Simulation summary

Ge4Te2SeS in Fmm2 by r²SCAN+rVV10 → solar absorptance at zero transmittance 38 %, visible light transmittance of a 10 nm film 11 %, spectral extent of optical hyperbolicity 0.00 eV, average interband contribution to Im(ε) in the 800–2500 nm range 25
IrBi2 in P21/c, #14 by r²SCAN+rVV10 → solar absorptance at zero transmittance 45 %, visible light transmittance of a 10 nm film 16 %, spectral extent of optical hyperbolicity 0.00 eV, average interband contribution to Im(ε) in the 800–2500 nm range 28